Calculated properties

Crystal  Symmetry  Theory  Average spin splitting at the Fermi level (r2SCAN) [meV]
LaIrGe  P-6m2  r²SCAN with spin-orbit coupling  181
orthorhombic TaMoS4  Pmm2  r²SCAN with spin-orbit coupling  122
orthorhombic Ba2PtBi2  Imm2  r²SCAN with spin-orbit coupling  152
trigonal Sr2Hg2PbBi  P3m1  r²SCAN with spin-orbit coupling  225
monoclinic Zr3Te4  Pm  r²SCAN with spin-orbit coupling  41